crystal & space group & functional & result \\
\hline
CdAu$_2$I$_4$ & I4$_1$/a & PBE & conventional cell volume 2755 Å³; number of formula units Z 4 \\
K$_2$HfBrI$_5$ & I4mm & r2SCAN+SOC & cell volume V 751.7 Å³; number of atoms in the cell 18; volume per atom 41.76 Å³ \\